1. SrCoN3 (Cmcm): DFT (r2SCAN) nearest neighbours (N–N) 1.20 Å, nearest neighbours (Co–N) 1.79 Å, nearest neighbours (Sr–N) 2.71 Å
2. Ba2Au7Ga12 (P-3): DFT (r2SCAN) nearest neighbours (Au–Ga) 2.60 Å, nearest neighbours (Ba–Ga) 3.39 Å